DFT results

Within DFT-r2SCAN, cubic Laves phase LaAl2 is found to have a formation enthalpy of -0.5 eV per atom. As measured, it has a formation enthalpy of -150.62 kJ/mol, or -0.52037 eV/atom (298 K).

Within DFT-r2SCAN, tetragonal TaPd6Sn intermetallic [P4/mmm, #123] is found to have a product of resistivity and electron mean free path along the least favourable axis of 21.5 ×10⁻¹⁶ Ω m².